First-principles data

According to mBEEF, D022 Pd$_3$V (remark: other calculations of this phase find no net moment) has a magnetic moment of 1.58 μB/formula unit.
According to revPBE+D3, AlB2-type chromium diboride (remark: in its own antiferromagnetic order) has a magnetic moment of 0.00 μB/formula unit.
According to r2SCAN, orthorhombic B$_2$Ta$_7$ (Pmmn, no. 59) has a magnetic moment of 0.00 μB/formula unit.
At the rev-vdW-DF2 level, Ga2Sb2S (P-6m2) shows a magnetic moment of 0.00 μB/formula unit.
According to LDA, tetragonal CoMn$_2$Pd (P4/mmm, no. 123) has a magnetic moment of 8.73 μB/formula unit.
According to r2SCAN, triclinic Li$_3$NO$_3$SiSr (P-1, no. 2) has a magnetic moment of 0.00 μB/formula unit.
At the PBEsol level, B-tantalum pentoxide shows a magnetic moment of 0.00 μB/formula unit.
According to optB86b-vdW, tetragonal AcBiTe (P4/nmm, no. 129) has a magnetic moment of 0.00 μB/formula unit.
According to r2SCAN+rVV10, rhombohedral silicon carbide (SiC) (R-3m, no. 166) has a magnetic moment of 0.00 μB/formula unit.
According to PBE, orthorhombic Ge$_5$Nb$_4$V$_2$ (Ibam, no. 72) has a magnetic moment of 0.00 μB/formula unit.
According to RPBE, rhombohedral Au$_3$Co$_3$Sn$_2$ (R3m, no. 160) (remark: another spin order may be lower) has a magnetic moment of 4.09 μB/formula unit.
According to LDA+U, V2AgO6 (P-1) has a magnetic moment of 0.44 μB/formula unit.
According to r2SCAN, trigonal palladium dioxide (PdO$_2$) (P-3m1, no. 164) has a magnetic moment of 0.00 μB/formula unit.
According to r2SCAN+U, rhombohedral Mn$_2$O$_6$SnZr (R3, no. 146) has a magnetic moment of 0.00 μB/formula unit.
At the r2SCAN+rVV10 level, monoclinic Nb$_2$Se$_5$ (Pm, no. 6) (remark: the magnetic order is undecided) shows a magnetic moment of 0.88 μB/formula unit.
At the r2SCAN level, orthorhombic dimanganese phosphide (Mn$_2$P) (Pnma, no. 62) shows a magnetic moment of 5.1 μB/formula unit.
According to r2SCAN, Pb2Sc2O5 (Pbam) has a magnetic moment of 0.00 μB/formula unit.
According to HSE06, monoclinic Al$_2$CuPdTi$_2$ (C2/m, no. 12) (remark: another spin order may be lower) has a magnetic moment of 3.09 μB/formula unit.
According to TASK, cubic Ga$_4$MnO$_8$Zn (F-43m, no. 216) (remark: another spin order may be lower) has a magnetic moment of 5.00 μB/formula unit.
At the r2SCAN+U level, tetragonal K$_2$NiO$_2$ (I4/mmm, no. 139) shows a magnetic moment of 0.00 μB/formula unit.
According to r2SCAN, hexagonal Co$_2$SiZn (P-6m2, no. 187) has a magnetic moment of 0.00 μB/formula unit.
At the optB86b-vdW level, trigonal PTe$_2$Zr$_2$ (P-3m1, no. 164) shows a magnetic moment of 0.00 μB/formula unit.
According to r2SCAN, orthorhombic Ag$_3$Ga$_8$Y$_3$ (Immm, no. 71) has a magnetic moment of 0.00 μB/formula unit.
At the r2SCAN level, tetragonal Pd$_3$RhTi$_4$ (P4/mmm, no. 123) shows a magnetic moment of 0.00 μB/formula unit.
At the r2SCAN level, orthorhombic Ge$_3$Si$_5$Zr$_4$ (Amm2, no. 38) shows a magnetic moment of 0.00 μB/formula unit.
According to TASK, trigonal CuF$_6$Pb (P-31c, no. 163) (remark: another spin order may be lower) has a magnetic moment of 1.00 μB/formula unit.
According to SCAN, hexagonal Fe$_6$Ge$_6$Hf (P6/mmm, no. 191) (remark: other calculations of this phase find no net moment) has a magnetic moment of 13.40 μB/formula unit.
According to AM05, tetragonal Cl$_6$CuFeK$_2$ (P4/mmm, no. 123) (remark: another spin order may be lower) has a magnetic moment of 4.23 μB/formula unit.
At the r2SCAN level, CuGaF6 (R-3) shows a magnetic moment of 0.00 μB/formula unit.
At the r2SCAN level, cubic Au$_2$Na$_3$Sn (Fd-3m, no. 227) shows a magnetic moment of 0.00 μB/formula unit.
At the r2SCAN level, InTiSe2 (P-6m2) shows a magnetic moment of 0.90 μB/formula unit.
According to r2SCAN, trigonal Be$_{12}$O$_{15}$Sn$_2$ (P3m1, no. 156) has a magnetic moment of 0.00 μB/formula unit.